DFT results

Li₂LaSbSe₄ (No. 74) | r2SCAN+rVV10 | volume of the unit cell: 781.4 Å³ | number of formula units Z: 4